{"formula": "Ba7Mo2Tc4O21", "sg": "R-3m", "xc": "r2SCAN+U", "magnetic moment [μB/formula unit]": 0.00}